Computed values

| Formula | Space group | System | Theory | Remark | Result |
|---|---|---|---|---|---|
| CH8N4O4S | P-1, triclinic | - | r2SCAN+rVV10 | - | electron mass (at 9° from [101]) 6.3 m_e; electron mass (at 6° from [10−1]) 10 m_e; electron mass (normal to the ac plane) 34 m_e |
| distrontium stannate | P4_2/ncm, tetragonal | - | r2SCAN meta-GGA | - | mean on site force constant (Sr) 114 N/m; mean on site force constant (Sn) 461 N/m; mean on site force constant (O) 166 N/m |
| As4 Tc1 | P-1, triclinic | - | HSE06 hybrid DFT | - | volume 19.1 Å³ per atom |
| Ruddlesden–Popper Na2La2Ti3O10 | - | holes | r2SCAN + spin-orbit coupling | - | Seebeck coefficient at 900 K (doping 1e+18 per cm³) 860 μV/K; Seebeck coefficient at 900 K (doping 1e+19 per cm³) 662 μV/K; Seebeck coefficient at 900 K (doping 1e+20 per cm³) 463 μV/K; Seebeck coefficient at 900 K (doping 1e+21 per cm³) 264 μV/K |
| Sc2 Se1 | C2/m, monoclinic | - | r2SCAN meta-GGA | - | resistivity times mean free path along worst axis 45.0 ×10⁻¹⁶ Ω m² |
| Al1 Nb1 Ti2 | Cmcm, orthorhombic | - | r2SCAN meta-GGA | - | quadrupole coupling size (Nb) 14.7 MHz; highest NQR line (Nb) 2.33 MHz; field gradient Vzz (Al) 0.13 ×10²¹ V/m²; field gradient's asymmetry (Al) 0.99; quadrupole coupling size (Al) 0.470 MHz; highest NQR line (Al) 0.125 MHz |
| Ba1 Fe4 O7 Yb1 | I-4, tetragonal | - | DFT (PBEsol) | 4f moments left out | net magnetic moment 1.38 μB per atom |
| FeO | C2/c | at 300 K | r2SCAN+U | - | cubic forces at classical thermal displacements percent of harmonic 20; four phonon percent of heat carrying phonons scattering 7; tunnelling percent of conductivity 3 |
| ErScO2Te | P21/m | - | r2SCAN meta-GGA | - | electron mass (at 11° from [10−1]) 0.49 m_e; electron mass (along b) 1.1 m_e; electron mass (at 18° from [101]) 1.2 m_e |
| Mo1 Rh6 W1 | P-6m2, hexagonal | - | r2SCAN meta-GGA | - | mean interband ε2 from 800 to 2500 nm 46 |
| amorphous 65Al2O3-35La2O3 (mol%) | - | - | r2SCAN+rVV10 | a learned potential made the glass | density 4.61 g/cm³ |
| Mn1 O6 Pd1 Y2 | P2_1/c, monoclinic | for T = 600 K | r2SCAN+U | - | lattice thermal conductivity within one 100 nm grain (a) 2.1 W/(m K); lattice thermal conductivity within one 100 nm grain (b) 2.3 W/(m K); lattice thermal conductivity within one 100 nm grain (c) 1.9 W/(m K) |
| Zn4Si | Cmmm | - | DFT (PBEsol) | - | lowest optical phonon at the zone centre (negative if imaginary) 78.52 cm⁻¹ |
| Co1 Nd2 O6 Pt1 | P2_1/c, monoclinic | for T = 600 K | r2SCAN+U | - | frequency below which heat is carried (50%) 59 cm-1; frequency below which heat is carried (90%) 160 cm-1 |
| As1 In3 Se6 | P-1, triclinic | - | r2SCAN and r2SCAN+rVV10 | - | electronic permittivity 8.67; ionic permittivity 7.77; refractive index 2.95; birefringence 0.280; reflectance below the gap 0.243; electronic polarisability 46.8 Å³ per formula unit |
| Ba1 Ho2 O5 Zn1 | Pnma, orthorhombic | - | r2SCAN shifted to the HSE06 gap | 4f levels left out | onset of direct absorption at 1 per μm 5.35 eV; computed onset above band gap 0.67 eV; onset of direct absorption at 10 per μm 5.98 eV; direct absorption at 589 nm 0.00 per μm; efficiency of an ideal solar cell 0.5 μm thick by direct absorption 0.0 % |
| Cd2 F6 Sr1 | P-31m, trigonal | - | r2SCAN shifted to the HSE06 gap | - | refractive index at long wavelengths 1.47; electronic permittivity 2.17; refractive index at 589 nm 1.48; birefringence at long wavelengths 0.022; birefringence at 589 nm 0.023; Abbe number 76 |
| Ga6 Sc5 Zr5 | Amm2, orthorhombic | - | r2SCAN, for the best-conducting or the mean polarisation | above a zero of ε1 at 0.42 eV that is too damped to count | energy of the lowest plasmon for the best-conducting or the mean polarisation 15.06 eV |
| C15H12Br2N2O3 | Cc, monoclinic | - | r2SCAN meta-GGA | - | r2SCAN gap without the coupling 2.46 eV |
| As1 Cu1 Si1 Zr1 | P4/nmm, tetragonal | - | r2SCAN + spin-orbit coupling | The undoped crystal's own electrons and holes change the coefficient by 10 μV/K or more up to 10²¹ per cm³ at 300 K, up to 10²¹ at 600 K and up to 10²¹ at 900 K, and the second set's often at heavier doping and lower temperature too. Those values, of which some even have their sign reversed, hang on the overlap, and on giving electrons and holes the same relaxation time. r2SCAN can close a real gap. HSE06 gives these bands no gap | undoped conductivity over relaxation time (300 K) 220 ×10¹⁸ per Ω m s; undoped conductivity over relaxation time (600 K) 220 ×10¹⁸ per Ω m s; undoped conductivity over relaxation time (900 K) 220 ×10¹⁸ per Ω m s |
| Ga1 Mo5 Nb6 | Immm, orthorhombic | - | r2SCAN meta-GGA | - | electrons per atom (filled shells, Ga 4p) 2.3; band centre from the Fermi level (filled shells, Ga 4p) -2.95 eV |
| orthorhombic copper germanium selenide | - | substitutional Zn on the Cu site, Zn doping level: 25% | HISS | - | density of states within about 0.4 eV of the Fermi level 0.078 states/eV per atom |
| ScMnRhPd | F-43m | - | r2SCAN + spin-orbit coupling | - | orbital moments (spins along a, Mn) 0.005 μB; orbital moments (spins along a, Rh) 0.018 μB; orbital moments (spins along a, Pd) 0.014 μB |
| barium hexafluoroantimonate | P-1, triclinic | - | r2SCAN+rVV10 | - | energy above hull 0.0 meV/atom; cohesive energy 4.17 eV/atom; density 4.86 g/cm³; formation energy with spin-orbit coupling -2.931 eV/atom |
| CoPtCu | Imm2 | - | HSE06 hybrid DFT | without LO-TO splitting | highest zone-center phonon frequency 225 cm⁻¹ |
| Ge8 S1 Se7 | P-1, triclinic | substitutional F on the S site | r2SCAN+rVV10 with HSE06 band edges | - | transition level above valence band (+1/-1) 0.93 eV; transition level below conduction band (+1/-1) 0.48 eV |
| K3SnSe3 | P21/c | - | r2SCAN+rVV10 | - | electrons per atom (filled shells, K 3p) 6.0; band centre from the valence band top (filled shells, K 3p) -13.55 eV; electrons per atom (filled shells, Sn 5s) 1.3; band centre from the valence band top (filled shells, Sn 5s) -7.51 eV; electrons per atom (filled shells, Sn 5p) 2.3; electrons per atom (filled shells, Se 4p) 5.0 |
| C20H10N2 | P-1, triclinic | - | evGW0@r2SCAN | - | computed band gap 2.62 eV |
| Ag1 Au14 Bi1 | P4/mmm, tetragonal | - | r2SCAN meta-GGA | - | unscreened plasma energy of free electrons 5.75 eV; least unscreened plasma energy over polarisations 5.39 eV; plasmonic quality −ε1/ε2 at 633 nm 1.6; sunlight absorbed by an opaque piece 25 %; daylight through a 10 nm film 40 %; width of hyperbolic range 0.00 eV |
| Ag1 Ba3 Cd1 F3 S3 | P-4m2, tetragonal | - | r2SCAN meta-GGA | - | density 5.26 g/cm³; energy above competing phases 12 meV/atom; cohesive energy 4.51 eV/atom |
| CuAu12Al6 | R-3 | - | r2SCAN meta-GGA | - | volume 17.0 Å³ per atom |
| Ag1 Mg1 Zr1 | P4/nmm, tetragonal | (001) face | r2SCAN meta-GGA | - | work function 3.78 eV |